[HSE06] tetragonal CdBeS2 in I-42d, no. 122, sulfur interstitial: transition level above valence band (+2/+1) = 0.37 eV, transition level below conduction band (+2/+1) = 3.16 eV, transition level above valence band (+1/0) = 0.61 eV, transition level below conduction band (+1/0) = 2.91 eV, transition level above valence band (0/-2) = 3.20 eV, transition level below conduction band (0/-2) = 0.32 eV
[r2SCAN] amorphous Ta2O5, interstitial Mg, mean over sites (remark: the same calculation in HSE06 failed its lab check; a learned potential made the glass): transition level above valence band (+2/+1) = 3.49 eV, transition level above valence band (+1/0) = 3.54 eV, transition level above valence band (+2/0) = 3.51 eV